First-principles data

hafnium molybdenum titanium oxide HfMoTiO6 [P3m1, trigonal]
functional: MACE-MPA-0 (machine-learned potential)
volume of the conventional unit cell (9 atoms): 93.81 Å³
volume per atom: 10.42 Å³

rubidium sodium magnesium antimonide RbNaMg2Sb2 [P4mm, tetragonal]
functional: TPSS
volume of the conventional unit cell: 196.9 Å³
number of formula units Z: 1

roquesite (InCuS2)
functional: WC
volume of the conventional unit cell (Z = 4): 337.6 Å³

SbFeO3 [R3c, rhombohedral]
functional: PBE
volume of the conventional unit cell (hexagonal axes, Z = 6): 401.5 Å³